Simulation summary

At the r2SCAN+rVV10 level, amorphous Sb48In20Se32 (remark: a learned potential made the glass) shows a density of 5.908 g/cm³, a Young's modulus of 32.529 GPa, a mean coordination of 3.280, a mean bond length of 2.803 Å and a formation energy of -0.174 eV/atom.
At the HSE06 hybrid DFT level, Au/β-Ga2O3 junction, Au(001) on β-Ga2O3(100), with F_O at the interface (2.83×10¹⁴ atoms/cm²) (remark: a lone dopant may differ; an idealized interface; the same calculation in r2SCAN failed its lab check on Si and Ge) shows an electron barrier of 0.36 eV and a hole barrier of 3.82 eV.